Calculated properties

BaSi₂ (space group Pnma, orthorhombic); PET-MAD-S 1.6 (machine-learned potential); unit cell volume (24 atoms): 705.2 Å³
Ga7P4As3 (space group R3m); GFN1-xTB (tight binding); unit cell volume (hexagonal axes, 42 atoms): 969.4 Å³
BaW₆O₁₈ (space group P6mm, hexagonal); PET-MAD-S 1.6 (machine-learned potential); unit cell volume (25 atoms): 358.7 Å³
VB₂O₄ (space group C2/c, monoclinic); r2SCAN+U; unit cell volume (Z = 4): 224.6 Å³
Ag₂ZnSnS₄ (space group I4̄2m, tetragonal); optB86b-vdW; unit cell volume: 366.5 Å³; number of atoms in the cell: 16
RuNbO₄ (space group Cmmm, orthorhombic); PBE; unit cell volume: 137.5 Å³; number of formula units Z: 2
Cu₅GaAl₂ (space group I4/mmm, tetragonal); r2SCAN; unit cell volume: 199.9 Å³; number of atoms in the cell: 16
ZnInSb (space group Pnma); r2SCAN+rVV10; unit cell volume (Z = 4): 293.8 Å³; volume per atom: 24.48 Å³